Computed values

Within r²SCAN+rVV10, H6 K2 Mn1 V1 in Fm-3m, no. 225 is found to have a largest atomic magnetic moment of 3.80 μB, a μ_0M of 0.78 T and a FM stabilisation energy against the most favourable competing order of 24 meV per magnetic atom.

Within r²SCAN+rVV10, In1 Te1 Zn1 in P-3m1, no. 164 is found to have a volumetric mass density of 5.49 g/cm3, a decomposition energy (negative if stable) of 324 meV per atom, a crystal binding energy relative to isolated atoms of 2.31 eV/atom and a total density of states (TDOS) at E_F of 0.56 per eV per atom.

Within r2SCAN, Co4Rh5 in I4/mmm is found to have an enthalpy of formation of 0.05 eV/atom.

C2 Cs1 Cu1 in P4_2/mmc, no. 131 was studied in r2SCAN, where its frequency of the most intense IR-active phonon equals 296 1/cm, its highest infrared intensity among the vibrational modes equals 80.2 km/mol, its total infrared intensity equals 227 km/mol and its maximum polar-mode LO frequency ω_LO equals 663 1/cm.

Ag2 Be1 S4 Sn1 in I-42m, no. 121 was studied in r2SCAN, where its C11 equals 80.0 GPa, its C12 equals 59.5 GPa, its C13 equals 55.4 GPa, its C33 equals 102 GPa, its C44 equals 25.7 GPa and its C66 equals 38.9 GPa.

Interstitial magnesium (Mg_i) in magnesium orthogermanate (Mg2GeO4) in Imma, no. 74 (in the growth that favours it most) was studied in r²SCAN with HSE06 band edges (remark: further charges may be stable), where its formation energy for E_F in the middle of the band gap equals 2.62 eV.

Within r2SCAN, Co2 Fe1 Ga4 in I4/mmm, no. 139 is found to have a C11 of 207 GPa, a C12 of 88.5 GPa, a C13 of 102 GPa, a C33 of 202 GPa, a C44 of 104 GPa and a C66 of 103 GPa.

Within r²SCAN+D4, Nd2(C2H10N2)(SO4)4 in P-1, no. 2 is found to have a volumetric mass density of 3.29 g/cm3 and a decomposition energy (negative if stable) of 51 meV per atom.

Ag4 Ti1 Zr1 in P4/mmm, no. 123 was studied in r2SCAN, where its electronic density of states at the Fermi level N(E_F) equals 0.33 per eV per atom.

Within MS1, Ca4 P1 Sn1 in P4/mmm, no. 123 is found to have a cell volume per atom of 31.6 Å3/atom.

Within HSE06 with spin–orbit coupling, the Al0.625Ga0.375As/Al0.25Ga0.75As0.375P0.625 interface grown on GaAs(001) is found to have a conduction-band offset (Al0.25Ga0.75As0.375P0.625 minus Al0.625Ga0.375As) of -0.136 eV, a valence-band offset (Al0.625Ga0.375As minus Al0.25Ga0.75As0.375P0.625) of -0.0427 eV, a computed energy gap of Al0.625Ga0.375As of 1.95 eV and a computed energy gap of Al0.25Ga0.75As0.375P0.625 of 1.78 eV.

Within r2SCAN, La2 O1 Se2 in Ibam, no. 72 is found to have a NN La–O separation of 2.39 Å and a NN La–Se separation of 3.04 Å.

Within r²SCAN with HSE06 band edges, interstitial oxygen (O_i) in Al1 O9 V3 in C2/c, no. 15 is found to have a zero-phonon line (ZPL) for electron capture at q = +1 of 2.09 eV, a lattice relaxation energy for electron capture by the +1 charge state of 0.84 eV, a luminescence band maximum for radiative capture of an electron by the defect with charge +1 of 1.25 eV and an emission linewidth at room temperature for electron capture by the +1 charge state of 0.72 eV.

Within r2SCAN, Co1 Hf1 Zr2 in Pnma, no. 62 is found to have an ε_2^inter(3 eV) of 16 and an ε_2^inter(5 eV) of 7.9.

Within r²SCAN+rVV10, C12H12CdI2N2 in C2/c, no. 15 is found to have a distance to the convex hull of 145 meV per atom, a crystal binding energy relative to isolated atoms of 4.76 eV/atom, a volumetric mass density of 2.61 g/cm3 and a formation energy E_f calculated with spin–orbit coupling (SOC) of -0.121 eV/atom.

Ba6 Pt2 S1 in R-3, no. 148 was studied in r2SCAN, where its CIE 1976 lightness equals 58, its CIELAB red-green coordinate a* equals 10, its CIELAB b* (+ yellow, − blue) equals 23 and its chroma in the CIE L*a*b* colour space equals 25.

Ge1 Pd3 Si2 in P4/mmm, no. 123 was studied in r2SCAN, where its ρ_0λ along c equals 12.50 10⁻¹⁶ Ω m².

MgTiO3 in P-1 was studied in r²SCAN shifted to the HSE06 gap, where its n(589 nm) at 35° from c equals 1.73, its index of refraction at 46° to the b-axis for a wavelength of 589 nm equals 1.82 and its index of refraction at 45° to the b-axis for a wavelength of 589 nm equals 1.92.

K2Cu5(OH)4Cl8·2H2O in Pc was studied in r2SCAN, where its m_e* at 2° from c equals 6.2 m_e.

Ge1 Sb1 Zr6 in Pm-3, no. 200 (on the lattice of Nb6GeSb) was studied in HSE06, where its density of electronic states g(E) within roughly 0.2 eV on either side of the Fermi level equals 0.813 states/eV per atom.

F5 Sr1 W1 in C2/c, no. 15 was studied in HSE06, where its electronic dielectric constant equals 2.16, its n equals 1.47, its double refraction equals 0.020, its normal-incidence reflectance below the band gap equals 0.036 and its electronic polarizability α_e equals 8.22 Å³ per formula unit.

Fe4 O8 Sr1 in P-1, no. 2 was studied in r²SCAN+U shifted to the HSE06 gap, where its static refractive index n(0) equals 2.22, its electronic dielectric constant equals 4.92, its optical constant n at 589 nm equals 2.41, its optical birefringence (λ → ∞) equals 0.571, its Δn(589 nm) equals 0.880 and its lowest photon energy with direct absorption coefficient α_dir ≥ 1 μm⁻¹ equals 1.88 eV.

Within r²SCAN+rVV10, BaPtSb in P63/mmc is found to have a Sb NQCC (absolute value) of 212 MHz and a highest-frequency Sb NQR line of 63.7 MHz.

Ag substituting for Mg in Mg4LaY in F-43m (1 in 32) was studied in PET-MAD-S 1.6 (machine-learned potential), where its substitution energy equals -0.18 eV.